## NiZrSe$_2$ [P2/m]
DFT (r2SCAN) results
elastic constant (C46): 15.8 GPa

## V$_3$Cr$_8$Al [P3m1]
DFT (r2SCAN) results
elastic constant (C11): 365 GPa
elastic constant (C12): 167 GPa
elastic constant (C13): 169 GPa
elastic constant (C33): 344 GPa
elastic constant (C44): 69.1 GPa
elastic constant (C14): -0.7 GPa

## Sc$_4$ZrSb$_5$ [Immm]
r2SCAN+rVV10 results
elastic constant (C11): 134 GPa
elastic constant (C12): 25.2 GPa
elastic constant (C13): 73.7 GPa
elastic constant (C22): 187 GPa
elastic constant (C23): 25.1 GPa
elastic constant (C33): 134 GPa

## Ti$_4$NiRu$_3$ [Pmmm]
DFT (r2SCAN) results
elastic constant (C44): 97.2 GPa
elastic constant (C55): 89.2 GPa
elastic constant (C66): 91.1 GPa

## Mg$_2$NiGe$_2$ [C2/m]
DFT (r2SCAN) results
elastic constant (C11): 140 GPa
elastic constant (C12): 42.4 GPa
elastic constant (C13): 75.1 GPa
elastic constant (C22): 164 GPa
elastic constant (C23): 54.6 GPa
elastic constant (C33): 122 GPa

## SrPd$_2$Zn$_3$ [P6/mmm]
DFT (r2SCAN) results
elastic constant (C11): 123 GPa
elastic constant (C12): 52.0 GPa
elastic constant (C13): 75.6 GPa
elastic constant (C33): 169 GPa
elastic constant (C44): 39.0 GPa

## Mg2Co3O8 [P-1]
r2SCAN+U results
elastic constant (C44): 32.0 GPa
elastic constant (C55): 38.4 GPa
elastic constant (C66): 101 GPa
elastic constant (C14): 2.6 GPa
elastic constant (C15): 8.7 GPa
elastic constant (C16): -5.9 GPa

## RbSr$_4$(BO$_3$)$_3$ [Ama2]
DFT (r2SCAN) results
elastic constant (C44): 46.1 GPa
elastic constant (C55): 43.5 GPa
elastic constant (C66): 38.6 GPa

## Al2Te3 [Cc]
r2SCAN+rVV10 and r2SCAN results
elastic constant (C46): -6.9 GPa

## HgIn4Te3 [Pmn21]
r2SCAN+rVV10 results
elastic constant (C11): 42.7 GPa
elastic constant (C12): 25.9 GPa
elastic constant (C13): 24.8 GPa
elastic constant (C22): 36.0 GPa
elastic constant (C23): 25.9 GPa
elastic constant (C33): 46.4 GPa

## La$_2$AgGaS$_5$ [Cmc2$_1$]
DFT (r2SCAN) results
elastic constant (C11): 145 GPa
elastic constant (C12): 47.4 GPa
elastic constant (C13): 49.5 GPa
elastic constant (C22): 77.7 GPa
elastic constant (C23): 47.8 GPa
elastic constant (C33): 105 GPa

## Ba3CaSn2O6 [P-3m1]
DFT (r2SCAN) results
elastic constant (C11): 124 GPa
elastic constant (C12): 42.1 GPa
elastic constant (C13): 32.8 GPa
elastic constant (C33): 140 GPa
elastic constant (C44): 27.2 GPa
elastic constant (C14): -6.0 GPa